Computed values

Co1 Mg6 Ni1 O8 in P4/mmm; r²SCAN+U; effective mass of electrons: 43.00 m0